Simulation summary

## rhombohedral SrCN2(01-12) on a trigonal CaMg2Sb2(0001) substrate
r2SCAN+rVV10 results
interfacial work of separation: 0.86 J/m2
minimum atom–atom distance between film and substrate: 2.13 Å
interface dipole potential: -1.81 eV

## Pt3In7 (Im-3m)
r2SCAN results
ΔH_f: -0.5 eV/atom

## Li2ThSnSe4 (P2/m)
r2SCAN+rVV10 results
per-atom electron population of the occupied Th(6d) states: 2.3
per-atom electron population of the occupied Th(5f) states: 0.6
normalized first moment of the occupied Th 5f projected density of states about the VBM: -2.16 eV
per-atom electron population of the occupied Sn(5s) states: 1.9
normalized first moment of the occupied Sn 5s projected density of states about the VBM: -5.41 eV
per-atom electron population of the occupied Sn(5p) states: 1.7

## ZrTa3Ni2 (Fmm2)
r2SCAN results
Bader volume averaged over Zr sites: 13.9 Å3
Bader volume averaged over Ta sites: 17.6 Å3
Bader volume averaged over Ni sites: 14.8 Å3

## Nb5C2 (C2/c)
r2SCAN results
elastic tensor component C46: -25.9 GPa

## L21 ThAu2In
r2SCAN results
remark: metallic, and in good metals electrons carry most of the heat
ratio of bulk modulus to shear modulus: 5.18
longitudinal wave speed c_L: 3.21 km/s
shear sound velocity: 1.26 km/s
Debye sound velocity v_D: 1.43 km/s
Debye temperature (Θ_D): 150 K
minimum lattice thermal conductivity: 0.40 W m⁻¹ K⁻¹

## Ca2PI (P3m1)
LDA results
electron effective mass: 0.70 m0

## 6H-Ba4Ta2O9 (P63/m), Lu_{Ba} center (site 3 of 3), 1 out of 8
LDA results
total spin moment per cell: 1 μB
max. atomic spin moment m_s: 0.319 μB

## Fm-3m PaN(100) on P4/mmm FePt(001)
r2SCAN+rVV10 results
interfacial work of separation: 3.64 J/m2
minimum atom–atom distance between film and substrate: 2.66 Å
ΔΦ (PaN relative to FePt): -2.40 eV

## CsSb2S4 (P-1)
r2SCAN+rVV10 results
theoretical density: 4.24 g cm⁻³
formation energy with respect to competing phases: -13 meV per atom
E_coh per atom: 3.30 eV/atom

## (11-1)-oriented Ba2LaMoO6 surface (C2/m), O-terminated, with Ba beneath, from the bulk band edges
r2SCAN+U results
surface IP: 2.5 eV

## β-AlIn0.5Ga0.5O3/β-(Al0.125Ga0.875)2O3 heterojunction, pseudomorphic on β-Ga2O3(010)
a dielectric-dependent hybrid+SOC results
barrier height for electrons going from β-AlIn0.5Ga0.5O3 to β-(Al0.125Ga0.875)2O3: 0.192 eV
calculated band gap of β-AlIn0.5Ga0.5O3: 5.138 eV
calculated band gap of β-(Al0.125Ga0.875)2O3: 5.240 eV

## Pd6PtGa (P4/mmm)
r2SCAN results
density of states at the Fermi energy: 1.01 per eV per atom

## C49 ZrSi2(001) on a hexagonal LaCu2(0001) substrate
r2SCAN+rVV10 results
interfacial work of separation: 3.00 J/m2
minimum atom–atom distance between film and substrate: 2.24 Å
ΔΦ (ZrSi2 relative to LaCu2): 0.123 eV

## Cs3AgMn2Br8 (P-3m1)
r2SCAN+U+rVV10 results
effective hole mass parallel to the ab plane: 1.3 m0
effective hole mass along the crystallographic c axis: 35 m0

## C9H3DyO6 (P4322)
r2SCAN+rVV10 shifted to the HSE06 gap results
ordinary refractive index at 589 nm: 1.51
refractive index along the c axis at 589 nm: 1.60

## Hg3SeTe2 (C2)
PBEsol results
lattice parameter along the a axis: 7.608 Å
b-axis length: 4.491 Å
c: 9.981 Å
theoretical density: 9.114 g cm⁻³
mean nearest-neighbour distance: 2.651 Å
conventional unit-cell parameter β: 90.50 degrees

## PtS (P42/mmc)
r2SCAN results
min. optical phonon freq. at Γ (imag. as negative): 108.8 cm⁻¹
isotropic average of the lattice thermal conductivity tensor at 300 K: 74.03 W m⁻¹ K⁻¹
κ_L perpendicular to c at 300 K: 76.35 W m⁻¹ K⁻¹
κ_L along the c axis at 300 K: 69.38 W m⁻¹ K⁻¹
mean κ_lat of the monoisotopic crystal at T = 300 K: 77.83 W m⁻¹ K⁻¹

## Sr2NbO4 (I4/mmm), (110) surface
PBEsol results
work function: 3.2 eV

## Nd3CuGa3 (C2/m)
r2SCAN results
r2SCAN plasma frequency: 2.15 eV
electrical resistivity of a square nanowire 8 nm wide at 300 K (r2SCAN): 133.1 μΩ-cm
phonon contribution to the electrical resistivity at 77 K (Ziman formula): 29.81 μΩ-cm
Drude relaxation time at 300 K (r2SCAN): 7.4 fs
temperature coefficient of resistivity (TCR) due to electron-phonon scattering at 300 K, calculated with r2SCAN: 0.345 % per K
ρ_max/ρ_min over crystal directions in r2SCAN: 2.03

## SrCaZnSb2 (Cmc21), CB electrons
HSE06+SOC results
thermopower S with 1e+18 carriers/cm³ at 600 K: -390 uV/K
thermopower S with 1e+19 carriers/cm³ at 600 K: -269 uV/K
thermopower S with 1e+20 carriers/cm³ at 600 K: -104 uV/K

## Ba2BiMgS5 (Cmc21)
r2SCAN+rVV10 results
volume: 26 A^3/atom

## (110)-oriented Ti4Hg2N surface (Fd-3m)
PBEsol results
work function: 3.8 eV

## Bi6TeO12 (P-1)
r2SCAN's bands fitted to HSE06's (with spin-orbit coupling) results
energy gap E_g of the band structure used, at the HSE06+SOC level: 3.32 eV

## Ti4C2AsSe (P-6m2)
r2SCAN results
volume: 13 A^3/atom

## Fe4Pd15Bi (P4/mmm)
r2SCAN results
plasma frequency ω_p: 3.19 eV
RMS Fermi velocity: 3.75 ×10⁵ m/s
ρ_0 × λ: 24.6 ×10⁻¹⁶ Ω m²
ħω_p,min: 2.77 eV
largest principal plasma frequency: 3.39 eV
figure of merit ρλ along the optimal transport axis: 21.4 ×10⁻¹⁶ Ω m²

## HfP2S6 (Fdd2), V_{P} center
r2SCAN+rVV10 with HSE06 band edges results
zero-phonon transition energy for hole capture by the q = -1 defect: 1.71 eV
structural relaxation energy after a defect of charge -1 captures a hole: 0.48 eV
⟨ħω⟩ (h⁺ capture, initial q = -1): 41 meV
classical NMP hole-capture barrier (initial charge state -1): 0.80 eV
PL peak position for radiative hole capture by the -1 charge state: 1.24 eV
spectral width of the emission at T = 300 K (h⁺ capture, initial q = -1): 0.41 eV

## MoCl3 (Pm-3m)
r2SCAN results
remark: doubtful: two programs disagree under PBEsol
reflectance at 589 nm: 14.42 %
index of refraction at 589 nm: 0.485
absorption index k at 589 nm: 0.249
absorption index k at 193 nm: 1.406

## Cd2Pb2SnS5 (R3m), on the lattice of Mg2Pb2SnS5
HISS results
calculated band gap: 1.1 eV

## Ti3Pt (Pm-3n)
r2SCAN+rVV10 results
remark: the magnetic order is undecided
net spin moment: 0.1 μB/atom

## Li2BeCl4 (Pnma)
HSE06 results
calculated lowest direct bandgap: 7.82 eV

## amorphous In70Sn30 oxide
r2SCAN+rVV10 results
remark: a learned potential made the glass; this method failed its lab check; its conductivities tend to be low
Allen-Feldman thermal conductivity at 600 K: 0.846 W m⁻¹ K⁻¹